Simulation summary

Task: estimate the r²SCAN+rVV10 result for Sr$_4$Ba$_2$Sb$_3$O$_2$ (space group I4/mmm, #139).
Answer: CIELAB lightness L* 52, a* 0.00, CIE b* -14 and C* 14

Task: estimate the r2SCAN meta-GGA result for AlMoHf (space group Imma, #74).
Answer: CIELAB lightness L* 81, a* 0.00, CIE b* 1 and C* 1

Task: estimate the r2SCAN meta-GGA result for AlZn$_6$Cu$_2$ (space group C2/m, #12).
Answer: CIELAB lightness L* 86, a* 3, CIE b* -2 and C* 3

Task: estimate the r2SCAN meta-GGA result for Ni$_5$CuTe$_8$ (space group F$\bar{4}$3m, #216).
Answer: CIELAB lightness L* 79, a* 0.00, CIE b* 5 and C* 5

Task: estimate the r2SCAN meta-GGA result for Au4Be3 (space group I4/mmm).
Answer: CIELAB lightness L* 88, a* -2, CIE b* 11 and C* 11

Task: estimate the r2SCAN meta-GGA result for InAu$_2$Pd$_8$ (space group C2/m, #12).
Answer: CIELAB lightness L* 83, a* 1, CIE b* 4 and C* 4

Task: estimate the r2SCAN meta-GGA result for Cu$_9$Mn$_3$Sm$_2$P$_7$ (space group P$\bar{6}$, #174).
Answer: CIELAB lightness L* 76, a* -1, CIE b* 3 and C* 3

Task: estimate the r2SCAN meta-GGA result for ordered Hf$_{0.75}$Zr$_{0.25}$Pt (space group Pm, #6).
Answer: CIELAB lightness L* 76, a* -2, CIE b* 4 and C* 4

Task: estimate the r2SCAN meta-GGA result for CuNi$_3$La$_2$As$_4$ (space group P$\bar{4}$m2, #115).
Answer: CIELAB lightness L* 74, a* -3, CIE b* 1 and C* 3

Task: estimate the r2SCAN meta-GGA result for Al$_2$PdIrSr (space group P4/nmm, #129).
Answer: CIELAB lightness L* 80, a* 1, CIE b* 2 and C* 2

Q: What does r2SCAN meta-GGA give for Ag$_3$La$_4$Si (space group P4/mmm, #123)?
A: The CIELAB lightness L* is 77, the a* is -4, the CIE b* is 5 and the C* is 7.

Task: estimate the r2SCAN meta-GGA result for BiAu$_7$Sr$_2$ (space group P$\bar{4}$m2, #115).
Answer: CIELAB lightness L* 79, a* 4, CIE b* 10 and C* 11

Q: What does r2SCAN meta-GGA give for Ti$_5$HfC$_6$ (space group C2/m, #12)?
A: The CIELAB lightness L* is 73, the a* is 1, the CIE b* is 1 and the C* is 1.

Q: What does r2SCAN meta-GGA give for Pd$_4$SrGe$_{12}$ (space group Im$\bar{3}$, #204)?
A: The CIELAB lightness L* is 81, the a* is 1, the CIE b* is -3 and the C* is 3.

Task: estimate the r²SCAN+rVV10 result for Sr2La4As3N2 (space group I4/mmm).
Answer: CIELAB lightness L* 61, a* 4, CIE b* -7 and C* 8

Task: estimate the r2SCAN meta-GGA result for IrRuFeTi (space group F$\bar{4}$3m, #216).
Answer: CIELAB lightness L* 79, a* 3, CIE b* -5 and C* 6